{"compound": "MgCo2SbO6", "space_group": "R3", "system": "at 600 K", "method": "r²SCAN+U", "κ_lat (a axis) [W/mK]": 7.0, "κ_lat (b axis) [W/mK]": 7.0, "phonon thermal conductivity parallel to c [W/mK]": 4.8}
{"compound": "YZn(100) on top of cubic ZnS(110), lattice match 2", "method": "r²SCAN+rVV10 with HSE06 band edges", "remark": "this method failed a lab check: a barrier's change between two metals on one substrate", "n-type barrier height [eV]": 0.958, "p-type barrier height [eV]": 2.45}
{"compound": "Cs2Cu2Te4Zr", "space_group": "C222", "method": "r²SCAN + SOC", "hole-band spin splitting [meV]": 18, "valence-band spin-splitting constant [eV Å]": 0.22, "spin splitting of the conduction band [meV]": 0.00, "conduction-band spin-splitting constant α [eV Å]": 0.14}
{"compound": "B2HfNiO6", "space_group": "R-3", "method": "r²SCAN+U", "density ρ [g/cm^3]": 6.09, "energy relative to the most stable decomposition products [meV atom⁻¹]": 0}
{"compound": "Cs2GaI6Ti", "space_group": "Immm", "method": "r²SCAN+U+rVV10", "effective hole mass parallel to b [mₑ]": 0.62, "hole effective mass along the a axis [mₑ]": 0.65, "c-axis hole effective mass [mₑ]": 0.70}
{"compound": "Sr8InBi5", "space_group": "I-4", "method": "hybrid DFT (HSE06)", "magnitude of the largest In magnetic moment within atomic spheres [Bohr magnetons]": 0.60}
{"compound": "Co2GaNb2", "space_group": "Immm", "method": "DFT (r2SCAN)", "R(450 nm) [%]": 55, "R(550 nm) [%]": 56, "R(633 nm) [%]": 55, "R(650 nm) [%]": 55}
{"compound": "C11H20N2O3", "space_group": "P1", "method": "r²SCAN+D3(BJ)", "remark": "doubtful: it includes the strain energy of another functional's geometry", "E_form [eV/atom]": -0.35}